Calculations on a neutral N interstitial in CaAu6Zn6 (space group P6/mmm) (39-atom cell) with HSE yield a DOS near EF (about ±0.4 eV) of 0.268 states/eV per atom.
Calculations on orthorhombic Ni2LaCa (space group Amm2) with r²SCAN yield a calcium electric field gradient (Vzz) of -0.64 ×10²¹ V/m², a η of the EFG at Ca of 0.71, an absolute value of the nuclear quadrupole coupling constant of calcium of 0.635 MHz, a highest Ca NQR frequency of 0.129 MHz, a lanthanum electric field gradient (Vzz) of -4.14 ×10²¹ V/m² and a η of the EFG at La of 0.44.
Calculations on (C8H14N2)Br2 (space group P-1) with r2SCAN+rVV10 yield an electron effective mass for density of states calculations of 6.2 m0, an effective conduction band density of states (300 K) of 3.9e+20 per cm³, an energy distance from the lowest conduction band to the next of 0.38 eV, an effective hole mass of 4.9 m0, a density of states effective mass of holes of 7.6 m0 and a hole effective density of states (Nv) at 300 K of 5.3e+20 per cm³.
Calculations on monoclinic Ga4Ir2Ca3 (space group C2/m) with r²SCAN yield a bare plasma frequency ωpl of 3.28 eV, an RMS Fermi velocity of 4.69 ×10⁵ m/s, a ρλ of 23.3 ×10⁻¹⁶ Ω m², a ħω_p,min of 1.91 eV, a Drude plasma energy (maximum over directions) of 4.30 eV and a best-axis ρλ of 14.4 ×10⁻¹⁶ Ω m².